Within r²SCANh, rutile-type iron dioxide is found to have a largest atomic moment of 3.13 μB, a magnetisation of 0.00 T and a lead of parallel spins over the best other order of -164 meV per magnetic atom.

Be on Ga's site next to Hf on Ga's site in beta-Ga2O3 [C2/m] was studied in PBE0, where its binding energy (positive if they attract) (Be_Ga(0) + Hf_Ga(+1) → Be_Ga–Hf_Ga(+1)) equals 0.11 eV and its binding energy (positive if they attract) (Be_Ga(-1) + Hf_Ga(+1) → Be_Ga–Hf_Ga(0)) equals 0.58 eV.

Zr on Y's site in YPS4 [I41/acd] (site 8a at 0 0.25 0.38) was studied in HSE06, where its transition level above valence band (+1/0) equals 2.24 eV, its transition level below conduction band (+1/0) equals 0.97 eV, its transition level above valence band (0/-1) equals 2.63 eV, its transition level below conduction band (0/-1) equals 0.58 eV, its transition level above valence band (-1/-3) equals 2.89 eV and its transition level below conduction band (-1/-3) equals 0.31 eV.

Within r2SCAN, tetragonal ordered LaNiSn0.5Si0.5N [P4mm] (SL with (m, n) = (1, 1)) is found to have a density of states within about 0.4 eV of the Fermi level of 0.402 states/eV per atom.

tetragonal CuIn3As2Se2 [P-4m2] was studied in LDA, where its volume equals 25.7 Å³/atom.

CaIn2SnO6 [R3] (+0.75% biaxial strain in the (10-10) plane) was studied in PBEsol, where its lowest optical phonon at the zone centre (negative if imaginary) equals 128.6 cm⁻¹, its mean electronic relative permittivity equals 4.574 and its long-wavelength refractive index (mean over directions) equals 2.139.

Within r²SCAN+rVV10, tetragonal YCuTe2 [P-42_1m] is found to have a nearest neighbours (Cu–Te) of 2.77 Å and a nearest neighbours (Y–Te) of 2.93 Å.

monoclinic Rb2NaMnO4 (10-1) [P2_1/m] (terminated by Rb over O) was studied in r²SCAN+U, where its surface energy equals 0.31 J/m2.

Within r2SCAN, monoclinic SrMg11Pt [C2/m] (remark: metallic, and in good metals electrons carry most of the heat) is found to have a bulk over shear modulus of 2.11, a longitudinal sound speed of 4.79 km/s, a transverse sound speed of 2.58 km/s, a mean sound speed of 2.88 km/s, a Debye temperature of 301 K and a minimum lattice thermal conductivity of 0.68 W/(m K).

Within r²SCAN+rVV10, Rb2CuCl4 [Cmce] is found to have an elastic constant (C11) of 50.7 GPa, an elastic constant (C12) of 13.7 GPa, an elastic constant (C13) of 13.7 GPa, an elastic constant (C22) of 35.2 GPa, an elastic constant (C23) of 10.0 GPa and an elastic constant (C33) of 35.2 GPa.

monoclinic ordered GdAgTe0.5Se1.5 [Cm] was studied in r²SCAN+rVV10, where its distance to the next valence band of its spin equals 0.40 eV.

Within r2SCAN, tetragonal Ti2NbAuC [P4/mmm] is found to have a site moments (Ti) of 0.19 μB, a site moments (Nb) of 0.19 μB, a site moments (Au) of 0.04 μB and a site moments (C) of -0.03 μB.

cubic In3Si23 [Pm-3n] (for T = 300 K) was studied in r2SCAN (remark: metallic, and in good metals electrons carry most of the heat; the lattice part leaves out scattering by electrons, so may be too high), where its lattice thermal conductivity equals 2.9 W/(m K), its isotopically pure lattice thermal conductivity equals 2.9 W/(m K), its lattice thermal conductivity in 100 nm grains equals 2.5 W/(m K), its lattice thermal diffusivity equals 1.7 mm²/s, its isochoric heat capacity equals 1.71 MJ/(m³ K) and its heat capacity weighted anharmonic linewidth percent of frequency equals 6.1.

Within HSE06, tetragonal La2SnGe2 [P4/mbm] is found to have a theoretical band gap of 0.00 eV.

V_O in monoclinic Na2CaZrSi2O7F2 [P2_1/c] (at (0.13, 0.52, 0.23) on a 4e lattice site) was studied in r²SCAN with HSE06 band edges (remark: further charges may be stable), where its emission width at 300 K (electron capture at charge +1) equals 0.84 eV.

Within HSE06 + spin-orbit coupling, conduction electrons in epsilon-indium monoselenide [P-6m2] is found to have a Seebeck coefficient at 900 K (doping 1e+18 per cm³) of -378 μV/K, a Seebeck coefficient at 900 K (doping 1e+19 per cm³) of -193 μV/K and a Seebeck coefficient at 900 K (doping 1e+20 per cm³) of -81 μV/K.